First-principles data

PdCu2Be6 [I41/amd]
functional: r2SCAN+rVV10
total magnetic moment per formula unit: 0.00 μB

C$_6$P$_2$O$_5$ [P321, trigonal]
functional: r2SCAN+rVV10
magnetic moment: 0.00 μB/formula unit

Cr$_3$N$_2$ [R$\bar{3}$m, rhombohedral]
functional: LDA
remark: another spin order may be lower
magnetic moment: 1.72 μB/formula unit

Mg$_5$VO$_6$ [C2/m, monoclinic]
functional: HSE06
total spin moment: 0.00 μB per formula unit